## HfTi₂N₃ (space group No. 71)
Eliashberg theory (on r²SCAN's linear response, with PBEsol's spin-orbit correction) results
electronic heat capacity coefficient calculated with r2SCAN, after any correction for spin-orbit interaction: 10.14 mJ/(mol K²)
anisotropic Eliashberg Tc with the r2SCAN functional (incl. SOC correction, if any): 11.5 K
electron-phonon coupling strength: 0.81
superconducting critical temperature T_c from the isotropic Eliashberg equations: 11.1 K
relative spread of the superconducting gap over the Fermi surface (r2SCAN, with any SOC correction): 44 %
intrinsic London penetration depth from r²SCAN, with any correction for spin-orbit coupling: 38 nm

## SrHfV₂O₈(1 1 2̄) slab (space group No. 12), terminated by O over O
r²SCAN results
E_SS − E_V (filled surface states): 0.59 eV
directionally averaged tensile surface stress: 0.9 N/m

## ScZr₂TiCo₂ (space group No. 72)
r²SCAN results
Drude plasma frequency: 3.26 eV
square root of the mean-square Fermi velocity: 2.83 ×10⁵ m/s
ρ_0 × λ: 14.0 ×10⁻¹⁶ Ω m²
minimum plasma frequency: 3.06 eV
largest principal value of ω_p: 3.45 eV
product of bulk resistivity and mean free path (ρ_0λ) along the optimal axis: 12.5 ×10⁻¹⁶ Ω m²

## BaGe₂As₂ (space group No. 105), tin at the arsenic position (Sn_As), in the growth regime where the defect forms most readily
r²SCAN+rVV10 with HSE06 band edges results
ΔH_f (E_F = E_VBM + E_g/2): 1.48 eV